[DFT-r2SCAN] Cr2PtN [Pmmn]: volume = 12 Å³/atom
[r2SCAN+rVV10] melt-quenched amorphous zirconium hafnium lanthanum oxynitride (Zr0.53Hf0.4La0.07O0.786N0.786) (remark: a learned potential made the glass): mean Born charge (Hf) = 4.87 e, mean Born charge (La) = 4.43 e, mean Born charge (N) = -3.45 e, mean Born charge (O) = -2.82 e, mean Born charge (Zr) = 5.06 e
[r2SCAN+rVV10] SnBr4 [P21/c]: distance to the next valence band = 0.00 eV
[DFT-r2SCAN] Co8 Nb1 Zr3 [R3m]: magnetisation = 0.67 T, spin polarisation at Fermi level = 32 %
[DFT-HSE06] Ag1 B1 Hg2 S4(100) slab [Pmn21], top layer AgBS2, then S, from the bulk band edges: surface electron affinity = 4.7 eV
[optB88-vdW] Al2 C2 Cr1 Nb3 [P3m1]: density of states within about 0.4 eV of the Fermi level = 0.501 states/eV per atom
[DFT-PBEsol] B3 ZnO, +2.25% shear strain between [110] and [001]: median energy of the optical transitions = 4.813 eV, energy relative to the unstrained cell = 1.208 meV/atom, shear stress = 1.439 GPa
[DFT-r2SCAN] C1 N1 V4 Zn2 [P-3m1]: field gradient Vzz (Zn) = -7.20 ×10²¹ V/m², field gradient's asymmetry (Zn) = 0.02, quadrupole coupling size (Zn) = 21.2 MHz, highest NQR line (Zn) = 6.37 MHz, field gradient Vzz (C) = 0.19 ×10²¹ V/m², field gradient's asymmetry (C) = 0.04
[GFN1-xTB (tight binding)] Hg1 Pb3 Se4 [P4/mmm]: lowest optical phonon at the zone centre (negative if imaginary) = 31.45 cm⁻¹
[r2SCAN+rVV10] tetragonal MoO2(001)/ScTaO4(010) stack: shortest distance across = 2.10 Å, interface dipole = 0.174 eV
[a learned potential, on a structure that the potential relaxed and DFT didn't] BiRh3S6 [P21/c]: volume by a learned potential, on a structure that it relaxed and DFT didn't = 18.00 Å³ per atom, formation energy by a learned potential, on a structure that it relaxed and DFT didn't = -0.489 eV per atom, energy above rivals by a learned potential, on a structure that it relaxed and DFT didn't = 34 meV per atom
[DFT (LDA)] As1 Ba1 Co2 Sb1 [I4mm] (remark: doubtful: it includes the strain energy of another functional's geometry): energy of formation = -0.5 eV/atom